DFT results

Ti2SiV (#123) / PET-OMat-S (machine-learned potential) / cell volume (4 atoms) 58.90 Å³ / volume per atom 14.72 Å³
NbNi5 (F-43m) / LDA / cell volume 268.2 Å³ / number of atoms in the cell 24
LaCsGeI6 (#149) / r2SCAN+rVV10 / cell volume 441.4 Å³ / number of atoms in the cell 9
In6PAs2Sb3 (#156) / PET-OMat-S (machine-learned potential) / cell volume 389.8 Å³ / number of formula units Z 1
AgBS2 (#122) / r2SCAN+rVV10 / cell volume (Z = 4) 255.0 Å³
BeCAs2 (I-42d) / PBE0-1/3 / cell volume 474.8 Å³ / number of formula units Z 8
Cd2ZnBeSeTe3 (#8) / SG4 / cell volume (16 atoms) 444.2 Å³
Hf4C3N (#166) / PBE / cell volume (hexagonal axes, 24 atoms) 296.6 Å³
CuNiV4O12 (P-1) / r2SCAN+U / cell volume (18 atoms) 199.6 Å³
Hf5Zr (P-6m2) / PET-MAD-S 1.6 (machine-learned potential) / cell volume (Z = 1) 136.2 Å³ / volume per atom 22.69 Å³
Mo8Nb (#139) / PBEsol / cell volume 279.7 Å³ / number of formula units Z 2
Ta5Nb3N6 (C2/m) / HSEsol / cell volume (28 atoms) 320.8 Å³